DFT results

When LaN(100) covered by PdSe2(001) is calculated with r2SCAN+rVV10, the work of separation per unit area is 0.74 J m⁻², the shortest film–substrate distance is 3.13 Å and the interface dipole barrier is 1.80 eV.
When Ru(10-11) covered by Ti3Se4(10-10), coincidence cell 2 is calculated with r2SCAN+rVV10, the work of separation per unit area is 2.49 J m⁻², the shortest film–substrate distance is 2.35 Å and the Φ(Ti3Se4) − Φ(Ru) is -1.42 eV.
We ran r2SCAN+rVV10 on NiF2(100) covered by Ag3Sn(001) (remark: this method failed a lab check: work of separation) and found that its work of separation per unit area is 0.44 J m⁻².
We ran r2SCAN+rVV10 on I4/mmm XeF2(211) on P21/m V2O5(001) and found that its work of separation per unit area is 0.12 J m⁻², its shortest film–substrate distance is 2.64 Å and its interface dipole barrier is -0.08 eV.
We ran r2SCAN+rVV10 on BaCu2O2(100) covered by Al(111) (remark: this method failed a lab check: work of separation) and found that its work of separation per unit area is 1.56 J m⁻².
When Pm-3m LaZn(111) on Fm-3m Rh(111) is calculated with r2SCAN+rVV10, the work of separation per unit area is 3.89 J m⁻², the shortest film–substrate distance is 2.50 Å and the Φ(LaZn) − Φ(Rh) is -1.84 eV.
We ran r2SCAN+rVV10 on SrTe(100) covered by HfO2(010) [Pbca] and found that its work of separation per unit area is 0.89 J m⁻², its shortest film–substrate distance is 2.38 Å and its interface dipole barrier is 1.14 eV.
When Pnma LaCrO3(100) on Pm-3m SrTiO3(110) is calculated with r2SCAN+rVV10, the work of separation per unit area is 3.32 J m⁻², the shortest film–substrate distance is 1.92 Å and the interface dipole barrier is -0.194 eV.
We ran r2SCAN+rVV10 on a Sn(100) coating on ZrSiO4(101) (remark: this method failed a lab check: a work of adhesion's change between two substrates) and found that its interface separation energy is 0.77 J m⁻², its adhesion work (no more than twice the surface energy of the metal) is 0.77 J m⁻² and its Young's contact angle is 73 °.
We ran r2SCAN+rVV10 on HfS3(001) covered by HfSi(210) (remark: this method failed a lab check: work of separation) and found that its work of separation per unit area is 0.86 J m⁻².
We ran r2SCAN+rVV10 on MgTiO3(01-12) covered by Ta2C(0001) (remark: this method failed a lab check: work of separation) and found that its work of separation per unit area is 2.39 J m⁻².
We ran r2SCAN+rVV10 on SrUO4(11-20) covered by AlP(110) and found that its work of separation per unit area is 1.62 J m⁻², its shortest film–substrate distance is 1.77 Å and its interface dipole barrier is 2.79 eV.